DFT results

Formula & Symmetry & Case & Functional & Remark & Result \\
\hline
La$_2$PdO$_5$ & I4/m & - & r2SCAN meta-GGA & - & distance to the convex hull 87 meV per atom; E$_{coh}$ per atom 5.73 eV/atom; total DOS at the Fermi energy 0.34 per eV per atom; unrenormalized Sommerfeld coefficient γ$_0$ 6.40 mJ/(mol K²); theoretical density 6.39 g cm⁻³ \\
Ca2AlO4 & I4/mmm & - & r2SCAN meta-GGA & - & distance to the convex hull 86 meV per atom; E$_{coh}$ per atom 5.70 eV/atom; total DOS at the Fermi energy 0.40 per eV per atom; unrenormalized Sommerfeld coefficient γ$_0$ 6.58 mJ/(mol K²); theoretical density 3.54 g cm⁻³ \\
zircon-type ScAsO4 & I41/amd & - & r2SCAN meta-GGA & - & constant-volume heat capacity at 50 K 10.8 J/(mol K); constant-volume heat capacity at 100 K 42.0 J/(mol K); constant-volume heat capacity at 200 K 84.6 J/(mol K); constant-volume heat capacity at 298 K 107.4 J/(mol K); constant-volume heat capacity at 600 K 135.0 J/(mol K); constant-volume heat capacity at 1000 K 144.0 J/(mol K) \\
a-As$_{19}$Sb$_{22}$Se$_{59}$ & - & - & r²SCAN+rVV10 & a learned potential made the glass & phonon contribution to the entropy at 300 K 5.26 k_B per atom; zero-point energy 23.6 meV per atom \\
NbMnAu$_2$ & P4/mmm & - & r2SCAN meta-GGA & - & distance to the convex hull 67 meV per atom; E$_{coh}$ per atom 4.33 eV/atom; total DOS at the Fermi energy 0.55 per eV per atom; unrenormalized Sommerfeld coefficient γ$_0$ 5.16 mJ/(mol K²); theoretical density 13.37 g cm⁻³; formation energy with SOC -0.236 eV/atom \\
Sc$_2$TiGaN & P4/mmm & - & r2SCAN meta-GGA & - & distance to the convex hull 58 meV per atom; E$_{coh}$ per atom 5.27 eV/atom; total DOS at the Fermi energy 0.40 per eV per atom; unrenormalized Sommerfeld coefficient γ$_0$ 4.70 mJ/(mol K²); theoretical density 4.68 g cm⁻³ \\
Mn$_3$CuAl$_4$ & Pmmm & - & r2SCAN meta-GGA & - & distance to the convex hull 17 meV per atom; E$_{coh}$ per atom 3.78 eV/atom; total DOS at the Fermi energy 0.34 per eV per atom; unrenormalized Sommerfeld coefficient γ$_0$ 6.40 mJ/(mol K²); theoretical density 5.17 g cm⁻³ \\
bulk Ni$_2$In & - & - & r2SCAN meta-GGA & - & volume change relative to the constituent elements -13.8 %; Δ$_f$H -2.994 kJ/mol; energy above competing phases 39 kJ/mol \\
Pd$_3$AuBi$_2$Sb$_6$ & R$\bar{3}$ & - & r2SCAN meta-GGA & - & distance to the convex hull 25 meV per atom; E$_{coh}$ per atom 3.20 eV/atom; total DOS at the Fermi energy 0.33 per eV per atom; unrenormalized Sommerfeld coefficient γ$_0$ 9.5 mJ/(mol K²); theoretical density 9.48 g cm⁻³; formation energy with SOC -0.230 eV/atom \\
Au$_4$Cd & I4/m & - & r²SCAN, harmonic & - & entropy of lattice vibrations at 298 K at the r2SCAN level 255.5 J/(mol K); r2SCAN maximum zone-center phonon frequency without the nonanalytic correction 129 cm-1; largest imaginary phonon frequency (r2SCAN, given as negative, 0 if none) 0 cm-1; lowest Γ-point optical phonon frequency (r2SCAN, negative if imaginary) 60 cm-1; average phonon frequency ⟨ω⟩ calculated with r2SCAN 81 cm-1; r2SCAN ZPE 15.0 meV per atom \\
ZrNbC & R3m & - & GGA-PBEsol & - & min. optical phonon freq. at Γ (imag. as negative) 180.5 cm-1; direction-averaged CLTE at 300 K 4.720 ×10⁻⁶ K⁻¹; Grüneisen parameter at 300 K 1.082; constant-pressure heat capacity at 300 K 61.62 J/(mol K); S_298.15 67.35 J/(mol K) \\
In2Se5 & I4/m & - & r²SCAN+rVV10 & - & 50 K vibrational entropy 49.0 J/(mol K); 100 K vibrational entropy 119.7 J/(mol K); 200 K vibrational entropy 221.2 J/(mol K); 298 K vibrational entropy 287.0 J/(mol K); 600 K vibrational entropy 406.7 J/(mol K); 1000 K vibrational entropy 494.9 J/(mol K) \\
Cu$_{18}$Sc$_{17}$AlO$_{36}$ & P$\bar{3}$m1 & element: Al & r²SCAN, harmonic, at constant volume & - & lattice specific heat at 298 K in the harmonic approximation (r2SCAN) 1397 J/(mol K) \\
Ag3Ga2Al4 & P-1 & - & r2SCAN meta-GGA & - & distance to the convex hull 82 meV per atom; E$_{coh}$ per atom 3.13 eV/atom; total DOS at the Fermi energy 0.31 per eV per atom; unrenormalized Sommerfeld coefficient γ$_0$ 6.57 mJ/(mol K²); theoretical density 6.34 g cm⁻³ \\
Hf$_2$Ru$_3$Ir$_3$ & Pmmm & - & r2SCAN meta-GGA & - & distance to the convex hull 103 meV per atom; E$_{coh}$ per atom 7.16 eV/atom; total DOS at the Fermi energy 1.07 per eV per atom; unrenormalized Sommerfeld coefficient γ$_0$ 20.08 mJ/(mol K²); theoretical density 16.87 g cm⁻³; formation energy with SOC -0.543 eV/atom \\
CoNi$_5$Zn$_4$ & P4/mmm & - & r2SCAN meta-GGA & - & distance to the convex hull 28 meV per atom; E$_{coh}$ per atom 3.57 eV/atom; total DOS at the Fermi energy 0.43 per eV per atom; unrenormalized Sommerfeld coefficient γ$_0$ 10.1 mJ/(mol K²); theoretical density 8.94 g cm⁻³ \\
Li$_{13}$Cr$_3$Mn$_2$Si$_{10}$HF$_{10}$ & P4mm & - & r²SCAN, harmonic & - & ratio of the frequencies just above and just below the lowest phonon gap in r2SCAN (1 for a gapless spectrum) 1.01; r2SCAN ZPE 60.8 meV per atom; entropy of lattice vibrations at 298 K at the r2SCAN level 722 J/(mol K); volumetric lattice heat capacity C$_V$/V at 298 K from r2SCAN harmonic phonons 3.36 MJ/(m³·K) \\
amorphous Si60B27N13 at 2.103 g/cm³ & - & - & r²SCAN+rVV10 & a learned potential made the glass & phonon contribution to the entropy at 300 K 1.95 k_B per atom; zero-point energy 82.1 meV per atom \\
Mg$_5$PdAu$_4$ & P4/mmm & - & r2SCAN meta-GGA & - & distance to the convex hull 1 meV per atom; E$_{coh}$ per atom 3.27 eV/atom; total DOS at the Fermi energy 0.27 per eV per atom; unrenormalized Sommerfeld coefficient γ$_0$ 6.4 mJ/(mol K²); theoretical density 9.85 g cm⁻³; formation energy with SOC -0.640 eV/atom \\
Pr$_2$Br$_5$ & P2$_1$/m & - & r²SCAN+rVV10 & - & constant-volume heat capacity at 50 K 83.3 J/(mol K); constant-volume heat capacity at 100 K 139.3 J/(mol K); constant-volume heat capacity at 200 K 164.5 J/(mol K); constant-volume heat capacity at 298 K 170.1 J/(mol K); constant-volume heat capacity at 600 K 173.6 J/(mol K); constant-volume heat capacity at 1000 K 174.3 J/(mol K) \\
La$_2$MgGa$_2$ & P4/mbm & - & r2SCAN meta-GGA & - & distance to the convex hull 55 meV per atom; E$_{coh}$ per atom 3.60 eV/atom; total DOS at the Fermi energy 1.16 per eV per atom; unrenormalized Sommerfeld coefficient γ$_0$ 13.70 mJ/(mol K²); theoretical density 5.41 g cm⁻³ \\
Sc4Pt5Ag & P4/mmm & - & r2SCAN meta-GGA & - & distance to the convex hull 33 meV per atom; E$_{coh}$ per atom 5.86 eV/atom; total DOS at the Fermi energy 0.35 per eV per atom; unrenormalized Sommerfeld coefficient γ$_0$ 8.2 mJ/(mol K²); theoretical density 12.14 g cm⁻³; formation energy with SOC -1.094 eV/atom \\
Gd$_4$UN$_5$ & I4/m & - & r2SCAN meta-GGA & - & distance to the convex hull 6 meV per atom; E$_{coh}$ per atom 6.31 eV/atom; total DOS at the Fermi energy 0.28 per eV per atom; unrenormalized Sommerfeld coefficient γ$_0$ 6.5 mJ/(mol K²); theoretical density 10.28 g cm⁻³; formation energy with SOC -1.775 eV/atom \\
CrRh4 & I4/m & (110) surface, 8.4 Å film & PBEsol+DMFT & - & Sommerfeld coefficient γ 36.275 mJ/(mol K²) \\
Zr$_3$CN$_2$ & Immm & - & r2SCAN meta-GGA & - & 50 K vibrational entropy 3.6 J/(mol K); 100 K vibrational entropy 21.6 J/(mol K); 200 K vibrational entropy 68.4 J/(mol K); 298 K vibrational entropy 110.4 J/(mol K); 600 K vibrational entropy 201.6 J/(mol K); 1000 K vibrational entropy 274.8 J/(mol K) \\
Zr$_5$Pt & Cmmm & - & r2SCAN meta-GGA & - & distance to the convex hull 86 meV per atom; E$_{coh}$ per atom 6.02 eV/atom; total DOS at the Fermi energy 0.86 per eV per atom; unrenormalized Sommerfeld coefficient γ$_0$ 12.12 mJ/(mol K²); theoretical density 8.46 g cm⁻³; formation energy with SOC -0.333 eV/atom \\
Y$_4$MgRh$_2$Cu & P4/mmm & - & r2SCAN meta-GGA & - & distance to the convex hull 88 meV per atom; E$_{coh}$ per atom 4.60 eV/atom; total DOS at the Fermi energy 0.59 per eV per atom; unrenormalized Sommerfeld coefficient γ$_0$ 11.20 mJ/(mol K²); theoretical density 6.27 g cm⁻³ \\
Mn$_5$B$_2$ & C2/c & +1% strain applied along the [010] axis & PBEsol+DMFT & - & Sommerfeld coefficient γ 37.723 mJ/(mol K²) \\
M-YTaO4 & C2/c & - & r2SCAN meta-GGA & - & constant-volume heat capacity at 50 K 16.2 J/(mol K); constant-volume heat capacity at 100 K 46.8 J/(mol K); constant-volume heat capacity at 200 K 90.0 J/(mol K); constant-volume heat capacity at 298 K 112.8 J/(mol K); constant-volume heat capacity at 600 K 138.0 J/(mol K); constant-volume heat capacity at 1000 K 145.2 J/(mol K) \\
Co$_6$LiZnGa$_4$ & I4/mmm & (100) plane strained biaxially by -0.5% & PBEsol+DMFT & - & Sommerfeld coefficient γ 20.09 mJ/(mol K²) \\
Sr2MnHfO6 & I4/m & - & harmonic phonons (r²SCAN+U, with PBEsol+U's Born charges) & - & r2SCAN+U top-to-bottom frequency ratio of the first phonon gap (1 if gapless) 1.1; E$_{ZPE}$ (r²SCAN+U) 60.6 meV per atom; lattice vibrational entropy at 298 K from r²SCAN+U harmonic phonons 218 J/(mol K); vibrational heat capacity C$_v$ at 298 K from r2SCAN+U harmonic phonons 198 J/(mol K) \\
Sc5SbSe5 & C2/m & - & r2SCAN meta-GGA & - & distance to the convex hull 38 meV per atom; E$_{coh}$ per atom 4.97 eV/atom; total DOS at the Fermi energy 0.37 per eV per atom; unrenormalized Sommerfeld coefficient γ$_0$ 9.7 mJ/(mol K²); theoretical density 4.87 g cm⁻³; formation energy with SOC -1.761 eV/atom \\